DFT results

Al<sub>2</sub>SnSe (I-42d) | vdW-DF2 | cell volume V (16 atoms) 487.8 Å³
Cd<sub>2</sub>InBi<sub>5</sub> (Cm) | r2SCAN+rVV10 | unit cell volume (Z = 2) 473.3 Å³
Zn<sub>2</sub>Te<sub>3</sub>O<sub>8</sub> (C2/c) | revPBE+D3 | unit cell volume (52 atoms) 766.0 Å³ | volume per atom 14.73 Å³
KNaMg<sub>2</sub>As<sub>2</sub> (P4mm) | PBEsol | unit cell volume 148.1 Å³ | number of formula units Z 1
LaCoGe<sub>3</sub> (I4mm) | HSE06+D3 | volume of the unit cell 174.5 Å³ | number of formula units Z 2 | volume per atom 17.45 Å³
Li2H4TeO6 (C2/c) | r2SCAN+D4 | unit cell volume 430.0 Å³ | number of atoms in the cell 52
Rb<sub>3</sub>In<sub>2</sub>As<sub>2</sub> (Immm) | r2SCAN+rVV10 | unit cell volume 501.1 Å³ | number of formula units Z 2
In2GaAl3N6 (P31m) | MACE-MPA-0+D3(BJ) (machine-learned potential) | unit cell volume 146.6 Å³ | number of formula units Z 1 | volume per atom 12.22 Å³
Ac<sub>4</sub>Cd<sub>5</sub>In<sub>3</sub> (P3m1) | r2SCAN+rVV10 | unit cell volume 361.6 Å³ | number of atoms in the cell 12
SiP (C2/m) | optB88-vdW | volume of the conventional unit cell 498.6 Å³ | number of atoms in the cell 24
monoclinic LaPO<sub>4</sub> | PBE | cell volume (Z = 4) 316.6 Å³
Ruddlesden-Popper Sr<sub>2</sub>SnO<sub>4</sub> (I4/mmm) | rigid-ion Morse (force field) | volume of the unit cell 210.4 Å³ | number of atoms in the cell 14
Hf<sub>2</sub>Al<sub>3</sub>C<sub>4</sub> (P6<sub>3</sub>/mmc) | PET-MAD-S 1.6 (machine-learned potential) | unit cell volume 211.3 Å³ | number of formula units Z 2
Ti2MoCo (P4/mmm) | EAM (force field) | conventional cell volume 62.26 Å³ | number of formula units Z 1
LuMoCS (P6<sub>3</sub>mc) | PBE | cell volume 116.2 Å³ | number of formula units Z 2
Hf<sub>2</sub>Pd (I4/mmm) | LDA (remark: doubtful: the cell isn't fully relaxed) | conventional cell volume 109.6 Å³ | number of atoms in the cell 6 | volume per atom 18.27 Å³
CaPtPdGe2 (I-4m2) | MACE-MPA-0 (machine-learned potential) | unit cell volume (Z = 2) 191.5 Å³
Sr<sub>3</sub>Ge<sub>2</sub>O<sub>7</sub> (I4/mmm) | r2SCAN | conventional cell volume 292.9 Å³ | number of formula units Z 2
Ti5Ru4Ga (P4/mmm) | r2SCAN | volume of the conventional unit cell (10 atoms) 146.1 Å³
FeCl<sub>2</sub> (Pnn2) | SevenNet-0 (machine-learned potential) (remark: doubtful: it relaxed to a cell whose proportions differ from the given one's by over 8%) | conventional cell volume (6 atoms) 128.6 Å³
beta-Si3N4 (P63/m) | HSE06 | unit cell volume 145.2 Å³ | number of atoms in the cell 14
Cd<sub>4</sub>Se<sub>3</sub>Te (P3m1) | PBE | unit cell volume (8 atoms) 251.1 Å³ | volume per atom 31.39 Å³
Na<sub>2</sub>CdBr<sub>4</sub> (Cmmm) | PBEsol+D3(BJ) | conventional cell volume (Z = 2) 375.5 Å³ | volume per atom 26.82 Å³
Cs<sub>2</sub>ZnNiF<sub>6</sub> (R-3m) | r2SCAN+U | unit cell volume (hexagonal axes, 60 atoms) 953.4 Å³
TiVGeC (P63mc) | r2SCAN | unit cell volume (8 atoms) 99.92 Å³
ZnGaSbTe (Pmm2) | r2SCAN+rVV10 | unit cell volume 113.9 Å³ | number of formula units Z 1
CaMgCd<sub>2</sub>S<sub>4</sub> (Pc) | HSE06 | conventional cell volume (16 atoms) 416.6 Å³
MgAg<sub>3</sub> (P6<sub>3</sub>/mmc) | PET-OMAD-S (machine-learned potential) | unit-cell volume 135.8 Å³ | number of atoms in the cell 8
Sc3SiSe2 (C2/c) | r2SCAN+rVV10 | cell volume V 487.0 Å³ | number of formula units Z 4 | volume per atom 20.29 Å³
Mg<sub>4</sub>AgPt<sub>3</sub>Sb<sub>4</sub> (P-43m) | r2SCAN | conventional cell volume (12 atoms) 254.6 Å³
MgHfZn (P4/nmm) | MACE-MPA-0 (machine-learned potential) (remark: doubtful: it relaxed to a cell whose proportions differ from the given one's by over 8%) | cell volume V (Z = 2) 116.8 Å³
WMoS4 (Pm) | LDA | unit-cell volume (12 atoms) 206.7 Å³